Q: What does r2SCAN+SOC give for holes in LaTiNbO6 in C2?
A: The highest power factor over relaxation time (300 K) is 9.0 ×10¹⁰ W/(m K² s), the highest power factor over relaxation time (600 K) is 15 ×10¹⁰ W/(m K² s) and the highest power factor over relaxation time (900 K) is 17 ×10¹⁰ W/(m K² s).

Task: estimate the r2SCAN+SOC result for holes in LiBaSb in P6_3/mmc (remark: The undoped crystal's own electrons and holes change the coefficient by 10 μV/K or more up to 10¹⁸ per cm³ at 900 K, and the second set's often at heavier doping and lower temperature too. Those values hang on the gap, and on giving electrons and holes the same relaxation time. r2SCAN usually makes a gap too narrow. HSE06 gives these bands a gap of 1.04 eV).
Answer: highest power factor over relaxation time (300 K) 4.1 ×10¹⁰ W/(m K² s), highest power factor over relaxation time (600 K) 11 ×10¹⁰ W/(m K² s) and highest power factor over relaxation time (900 K) 18 ×10¹⁰ W/(m K² s)